Q: What does r2SCAN meta-GGA give for rhombohedral aluminum carbide [R-3m, rhombohedral]?
A: The unit cell volume (hexagonal axes, Z = 3) is 240.7 Å³ and the volume per atom is 11.46 Å³.

Task: estimate the mBEEF result for gallium niobate (GaNbO4) [F-43m, cubic].
Answer: unit cell volume (Z = 4) 591.6 Å³ and volume per atom 24.65 Å³

Q: What does r2SCAN meta-GGA give for scheelite-type YVO4 [I41/a]?
A: The unit cell volume is 283.2 Å³ and the number of formula units Z is 4.

Q: What does r²SCAN+rVV10 give for ZrAl3ZnN5 [R3m, rhombohedral]?
A: The unit cell volume (hexagonal axes) is 668.4 Å³, the number of atoms in the cell is 60 and the volume per atom is 11.14 Å³.

Task: estimate the SevenNet-0 (machine-learned potential) result for HfGa2CdO6 [P-6m2, hexagonal].
Answer: unit cell volume (10 atoms) 130.7 Å³

Q: What does DFT (PBEsol) give for VNbHf4C6 [C2/m, monoclinic]?
A: The unit cell volume (24 atoms) is 274.3 Å³.

Task: estimate the r2SCAN meta-GGA result for aluminum antimonate (AlSbO4) [P-42_1m, tetragonal].
Answer: unit cell volume (Z = 2) 122.6 Å³

Task: estimate the r²SCAN+U result for CsBaMoF6 [F-43m].
Answer: unit cell volume (Z = 4) 793.8 Å³

Task: estimate the optB88-vdW result for PbFeO3 [Pm-3m].
Answer: unit cell volume (Z = 1) 57.42 Å³ and volume per atom 11.48 Å³

Task: estimate the r²SCAN+D3(BJ) result for AgGaSSe [R3m].
Answer: unit cell volume (hexagonal axes) 486.2 Å³ and number of formula units Z 6

Q: What does MACE-MPA-0 (machine-learned potential) give for RhKS2 [R-3m, rhombohedral]?
A: The unit cell volume (hexagonal axes, Z = 3) is 297.4 Å³.

Task: estimate the PBE+D3(BJ) result for SnMgO2I2 [Pmm2, orthorhombic].
Answer: unit cell volume 133.0 Å³ and number of formula units Z 1